Computed values

Al1 In1 N2 in Cm, monoclinic | PET-MAD-S 1.6 (machine-learned potential) | volume of the conventional unit cell: 204.5 Å³ | number of formula units Z: 4
PdCoO<sub>2</sub> delafossite | MACE-MPA-0 (machine-learned potential) | volume of the conventional unit cell (hexagonal axes, 12 atoms): 131.9 Å³
Ca1 Cu1 F1 Te1 in P4/nmm, tetragonal | LAK | volume of the conventional unit cell: 155.9 Å³ | number of atoms in the cell: 8
Co6 Ni1 Ta2 Ti2 in P3m1, trigonal | BEEF-vdW | volume of the conventional unit cell (11 atoms): 144.3 Å³ | volume per atom: 13.12 Å³